DFT results

Calculations on Li2GeSe3 (Imm2) with PET-MAD-S 1.6 (machine-learned potential) yield a min. optical phonon freq. at Γ (imag. as negative) of 50.67 cm^-1.
With SevenNet-0 (machine-learned potential), we obtain for Mn₂PtGe (P4/mmm, no. 123) (-3.6% uniaxial strain along [100], other dimensions held) a min. optical phonon freq. at Γ (imag. as negative) of -70.44 cm^-1.
Calculations on BaMgSe₂ (Cmcm, no. 63) with SOGGA yield a min. optical phonon freq. at Γ (imag. as negative) of -40.65 cm^-1.
Calculations on SnWMoTe₆ (Cm, no. 8) with r²SCAN+rVV10 yield a min. optical phonon freq. at Γ (imag. as negative) of 39.25 cm^-1.
With rVV10, we obtain for ScSeF (C2/m, no. 12) (on the lattice of InSeF) a min. optical phonon freq. at Γ (imag. as negative) of 65.46 cm^-1.
Calculations on Ba₂MgCu (R3m, no. 160) with MACE-MPA-0 (machine-learned potential) yield a min. optical phonon freq. at Γ (imag. as negative) of 50.32 cm^-1.
Calculations on ordered Cs₀.₅Rb₀.₅PbF₃ (Pm, no. 6) with DFT (r2SCAN) yield a min. optical phonon freq. at Γ (imag. as negative) of 10.26 cm^-1, a mean high-frequency relative permittivity of 2.447 and a polarization-averaged long-wavelength refractive index of 1.565.
Calculations on Sc₃In₂YN₆ (P-3m1, no. 164) with DFT (PBEsol) yield a min. optical phonon freq. at Γ (imag. as negative) of 75.22 cm^-1, a mean high-frequency relative permittivity of 9.795, an average κL at 300 K of 9.458 W/m·K, a lattice contribution to the thermal conductivity normal to the c axis at 300 K of 10.76 W/m·K, a mean κ_lat of the monoisotopic crystal at T = 300 K of 9.464 W/m·K and a polarization-averaged long-wavelength refractive index of 3.130.